{"compound": "rhombohedral PtSn2Se6", "space_group": "R-3, #148", "method": "HSE06+D3", "unit-cell volume (hexagonal axes, Z = 3) [Å³]": 621.8}
{"compound": "orthorhombic Hf2TiO6", "space_group": "Immm, #71", "method": "MACE-MPA-0 (machine-learned potential)", "unit-cell volume (18 atoms) [Å³]": 187.3}
{"compound": "tetragonal AgTi4", "space_group": "I4/mmm, #139", "method": "r2SCAN meta-GGA", "unit-cell volume [Å³]": 171.9, "number of formula units Z": 2}
{"compound": "stishovite (SiO2)", "space_group": "P42/mnm", "method": "SevenNet-0+D3(BJ) (machine-learned potential)", "unit-cell volume (Z = 2) [Å³]": 47.46, "volume per atom [Å³]": 7.910}
{"compound": "trigonal CdHfN2", "space_group": "P3m1, #156", "method": "vdW-DF-C09", "unit-cell volume (4 atoms) [Å³]": 54.30}
{"compound": "fcc titanium", "method": "GFN1-xTB (tight binding)", "unit-cell volume [Å³]": 73.20, "number of atoms in the cell": 4}
{"compound": "hexagonal Zr10Al3Sb3", "space_group": "P-62m, #189", "method": "GGA-PBE", "unit-cell volume [Å³]": 348.4, "number of formula units Z": 1}
{"compound": "YVO4", "space_group": "Cmcm", "method": "r2SCAN meta-GGA", "unit-cell volume (24 atoms) [Å³]": 357.8, "volume per atom [Å³]": 14.91}
{"compound": "tetragonal Li2Be3S4", "space_group": "P-4m2, #115", "method": "r2SCAN meta-GGA", "unit-cell volume (Z = 1) [Å³]": 126.7, "volume per atom [Å³]": 14.08}
{"compound": "trigonal Ba2CaAl3Si3", "space_group": "P-31m, #162", "method": "r2SCAN meta-GGA", "unit-cell volume [Å³]": 470.2, "number of formula units Z": 2}
{"compound": "tetragonal MgHf4N5", "space_group": "I4/m, #87", "method": "r2SCAN meta-GGA", "unit-cell volume (20 atoms) [Å³]": 224.8, "volume per atom [Å³]": 11.24}
{"compound": "monoclinic Pb2Nb2O3(SeO3)4", "space_group": "C2/c, #15", "method": "vdW-DF2", "unit-cell volume [Å³]": 1556, "number of atoms in the cell": 92}
{"compound": "orthorhombic Nb3N", "space_group": "Pnma, #62", "method": "DFT-LDA", "unit-cell volume [Å³]": 232.0, "number of atoms in the cell": 16}
{"compound": "hexagonal Ti3CuN2", "space_group": "P6_3/mmc, #194", "method": "PET-MAD-S 1.6 (machine-learned potential)", "unit-cell volume (Z = 2) [Å³]": 135.7}
{"compound": "hexagonal CaHg2", "space_group": "P6/mmm, #191", "method": "r2SCAN meta-GGA", "unit-cell volume [Å³]": 75.91, "number of formula units Z": 1}
{"compound": "tetragonal Ge5C", "space_group": "I-4m2, #119", "method": "vdW-DF-cx", "unit-cell volume (12 atoms) [Å³]": 235.2, "volume per atom [Å³]": 19.60}
{"compound": "Rb2PbCl6", "space_group": "P-3m1", "method": "HSE06 hybrid DFT", "unit-cell volume (9 atoms) [Å³]": 289.7, "volume per atom [Å³]": 32.19}
{"compound": "L12 PdCu3", "space_group": "Pm-3m", "method": "r2SCAN0", "unit-cell volume [Å³]": 50.00, "number of atoms in the cell": 4, "volume per atom [Å³]": 12.50}
{"compound": "tetragonal In2Ga3P5", "space_group": "I-4m2, #119", "method": "r2SCAN meta-GGA", "unit-cell volume [Å³]": 447.2, "number of formula units Z": 2}
{"compound": "tetragonal NbRhPtPd", "space_group": "I-4m2, #119", "method": "HSE06 hybrid DFT", "unit-cell volume [Å³]": 119.7, "number of formula units Z": 2}
{"compound": "orthorhombic CsRbMgCdSb2", "space_group": "Pmm2, #25", "method": "SCAN", "unit-cell volume (6 atoms) [Å³]": 212.2}
{"compound": "SrNbPS6", "space_group": "P312", "method": "SevenNet-0 (machine-learned potential)", "unit-cell volume (9 atoms) [Å³]": 217.5}
{"compound": "hexagonal Ti2CuAg3", "space_group": "P-6m2, #187", "method": "PET-OMAD-S (machine-learned potential)", "unit-cell volume [Å³]": 93.54, "number of formula units Z": 1}
{"compound": "trigonal KIrTe2", "space_group": "P-3m1, #164", "method": "GAM", "unit-cell volume [Å³]": 118.5, "number of formula units Z": 1}